DFT results

- V5W2 [I4/mmm]: GGA-PBEsol unit cell volume 192.9 Å³, number of formula units Z 2
- LaAgCdSb2 [P3m1]: PET-OMat-S+D3(BJ) (machine-learned potential) volume of the unit cell 138.8 Å³, number of atoms in the cell 5
- CaInAlO4 [R3m]: MACE-MPA-0 (machine-learned potential) unit cell volume (hexagonal axes, 21 atoms) 273.3 Å³
- Cs2HgS2 [Pbam]: MACE-MPA-0 (machine-learned potential) unit cell volume (Z = 2) 389.9 Å³
- C7H10NO5P [P-1]: r²SCAN+D3(BJ) cell volume V 426.4 Å³, number of formula units Z 2, volume per atom 8.884 Å³
- B3O3S [P-1]: r²SCAN+rVV10 cell volume V (56 atoms) 662.5 Å³, volume per atom 11.83 Å³
- CsAgCoF6 [P4_1]: r2SCAN meta-GGA conventional cell volume (36 atoms) 609.5 Å³
- Cd2HgSSe2 [P1]: r2SCAN meta-GGA unit cell volume (12 atoms) 334.3 Å³
- Sr8Cu4Mn3O20 [P4/mmm]: r²SCAN+rVV10 conventional cell volume (35 atoms) 437.8 Å³
- Zn3In2S6 [P3m1]: PBEsol+D4 volume of the unit cell (11 atoms) 227.4 Å³
- Ba3TaHf2O9 [P4/mmm]: GGA-PBE unit-cell volume 218.6 Å³, number of formula units Z 1
- CaMgPd2Al2 [P-3m1]: GGA-PBEsol unit cell volume 113.1 Å³, number of atoms in the cell 6
- CuAu-ordered InGaSb2 [P-4m2]: DFT-LDA volume of the unit cell (4 atoms) 122.9 Å³
- InAsSe [Pnma]: r²SCAN+rVV10 cell volume V 318.0 Å³, number of atoms in the cell 12
- MgTaAu2 [P4/mmm]: r2SCAN meta-GGA cell volume V (Z = 1) 69.28 Å³
- AsSbSeTe2 [Cm]: PET-MAD-S 1.6+D3(BJ) (machine-learned potential) unit cell volume (20 atoms) 572.0 Å³, volume per atom 28.60 Å³
- Zn4TeS3 [P-43m]: GGA-PBEsol unit-cell volume 170.1 Å³, number of formula units Z 1
- Hf2ZrSnSe8 [R3m]: GGA-PBE volume of the unit cell (hexagonal axes, 36 atoms) 897.2 Å³, volume per atom 24.92 Å³
- V2Ru5As [Pbam]: r2SCAN meta-GGA cell volume V 215.2 Å³, number of atoms in the cell 16
- Na6LiP5O16 [Cc]: r²SCAN+rVV10 unit-cell volume 1488 Å³, number of atoms in the cell 112, volume per atom 13.29 Å³
- NaBa2CuO3 [P4/mmm]: r2SCAN meta-GGA volume of the conventional unit cell (Z = 1) 134.5 Å³, volume per atom 19.21 Å³
- CuMg12Zn2MoTe16 [I-42m]: r²SCAN+rVV10 unit cell volume (Z = 2) 2054 Å³
- BaZn2N2 [Pnma]: r2SCAN meta-GGA cell volume 286.6 Å³, number of atoms in the cell 20
- MoRu [P-6m2]: GGA-PBE cell volume (Z = 1) 29.46 Å³, volume per atom 14.73 Å³